{"compound": "MnRuSi2", "space_group": "Pmma", "method": "r2SCAN meta-GGA", "magnetic moment per formula unit [μB]": 0.7}
{"compound": "Be2MnO3", "space_group": "Pna21", "method": "r²SCAN+U", "magnetic moment per formula unit [μB]": 0.00}
{"compound": "BaY2Mo4O16", "space_group": "C2/c", "method": "r²SCAN+rVV10", "magnetic moment per formula unit [μB]": 0.00}
{"compound": "La7IrO12", "space_group": "R-3", "method": "HSE06 hybrid DFT", "magnetic moment per formula unit [μB]": 0.00}
{"compound": "Pt3CTe", "space_group": "P-1", "method": "r²SCAN+rVV10", "remark": "the magnetic order is undecided", "magnetic moment per formula unit [μB]": 0.22}
{"compound": "WRu2", "space_group": "Pnma", "method": "r2SCAN meta-GGA", "magnetic moment per formula unit [μB]": 0.00}
{"compound": "Fe2P2O7", "space_group": "C2/m", "method": "r²SCAN+rVV10", "remark": "other calculations of this phase find no net moment", "magnetic moment per formula unit [μB]": 8.00}
{"compound": "PtTl2", "space_group": "P63/mmc", "method": "r2SCAN meta-GGA", "magnetic moment per formula unit [μB]": 0.00}
{"compound": "CsPuHBr6", "space_group": "P1", "method": "r²SCAN+rVV10", "magnetic moment per formula unit [μB]": 0.00}
{"compound": "ZnNiAl4O8", "space_group": "F-43m", "method": "r²SCAN+U", "magnetic moment per formula unit [μB]": 0.00}
{"compound": "LiCo2MnO4", "space_group": "P-1", "method": "r²SCAN+U", "magnetic moment per formula unit [μB]": 10.0}
{"compound": "Ta2C", "space_group": "Pbcn", "method": "r2SCAN meta-GGA", "magnetic moment per formula unit [μB]": 0.00}
{"compound": "CdMnTe2", "space_group": "Cm", "method": "LDA (VWN)", "magnetic moment per formula unit [μB]": 0.00}
{"compound": "Cu2InAlSe4", "space_group": "I-4", "method": "r2SCAN meta-GGA", "magnetic moment per formula unit [μB]": 0.00}
{"compound": "PbLaFe2O6", "space_group": "R32", "method": "DFT (PBEsol)", "remark": "another spin order may be lower", "magnetic moment per formula unit [μB]": 6.41}
{"compound": "KAlTe2", "space_group": "C2/c", "method": "r²SCAN+rVV10", "magnetic moment per formula unit [μB]": 0.00}
{"compound": "La4Ni3Pb4", "space_group": "R3", "method": "r2SCAN meta-GGA", "magnetic moment per formula unit [μB]": 0.00}
{"compound": "K2CuFeF6", "space_group": "P4/mmm", "method": "AM05", "remark": "another spin order may be lower", "magnetic moment per formula unit [μB]": 4.45}
{"compound": "MgP2TiSe6", "space_group": "C2", "method": "DFT-LDA", "remark": "not the ground state", "magnetic moment per formula unit [μB]": 0.80}
{"compound": "Bi13O20", "space_group": "R3", "method": "r2SCAN meta-GGA", "magnetic moment per formula unit [μB]": 0.00}
{"compound": "LiCu3Bi8Te2", "space_group": "R-3m", "method": "r²SCAN+rVV10", "magnetic moment per formula unit [μB]": 0.00}
{"compound": "Rb3CrS4", "space_group": "P-421c", "method": "r2SCAN meta-GGA", "magnetic moment per formula unit [μB]": 0.00}
{"compound": "LuY2H4", "space_group": "P-3m1", "method": "r2SCAN meta-GGA", "magnetic moment per formula unit [μB]": 1.18}
{"compound": "NaSc6Bi3", "space_group": "P4mm", "method": "r²SCAN+rVV10", "remark": "the magnetic order is undecided", "magnetic moment per formula unit [μB]": 0.00}
{"compound": "LiCrP2S6", "space_group": "P2/c", "method": "DFT (PBE)", "magnetic moment per formula unit [μB]": 0.00}
{"compound": "elpasolite K2LiAlF6", "method": "r²SCAN+rVV10", "magnetic moment per formula unit [μB]": 0.00}
{"compound": "Fe6ZnSi", "space_group": "P4/mmm", "method": "rMS-RPBEl", "remark": "another spin order may be lower", "magnetic moment per formula unit [μB]": 13.56}
{"compound": "EuNi2Ga", "space_group": "P63/mmc", "method": "r2SCAN meta-GGA", "remark": "another spin order may be lower", "magnetic moment per formula unit [μB]": 7.00}
{"compound": "La2Ac2Ti3O12", "space_group": "R-3", "method": "r2SCAN meta-GGA", "magnetic moment per formula unit [μB]": 0.00}
{"compound": "K2Cu3Ge5O14", "space_group": "P-1", "method": "r²SCAN+U", "magnetic moment per formula unit [μB]": 0.00}
{"compound": "Sn2O(CN2)", "space_group": "Pccn", "method": "r²SCAN+rVV10", "magnetic moment per formula unit [μB]": 0.00}
{"compound": "K9Y4Sb7", "space_group": "R3m", "method": "r2SCAN meta-GGA", "magnetic moment per formula unit [μB]": 0.00}